Calculated properties

Compound, Symmetry, Theory, Shear modulus (Hill average) [GPa], Young's modulus (Hill average) [GPa], Highest zone-centre vibration of the computed cell [cm⁻¹], Energy of mixing from Si and Sn in the Cmcm structure [meV/atom], Poisson's ratio (Hill average), Vickers hardness (empirical estimate) [GPa]
Sn7Si5, Cm, PBEsol, 24.77, 63.48, 410.4, 119.3, 0.282, 3.740